r²SCAN+rVV10 predicts that C5H8BrCuF2NO2 [P21/m] has an elastic constant C44 of 0.6 GPa, an elastic constant C55 of 12.9 GPa, an elastic constant C66 of 9.4 GPa, an elastic constant C15 of 3.3 GPa, an elastic constant C25 of -1.5 GPa and an elastic constant C35 of 3.3 GPa.